Compound, Symmetry, Theory, States at the Fermi level per eV per atom of its element (Ca 3d), States at the Fermi level per eV per atom of its element (Ge 4s), States at the Fermi level per eV per atom of its element (Ge 4p), States at the Fermi level per eV per atom of its element (Bi 6s), States at the Fermi level per eV per atom of its element (Bi 6p)
Ca2Ge2Bi, Cmmm, r2SCAN+rVV10, 0.27, 0.046, 0.23, 0.024, 0.52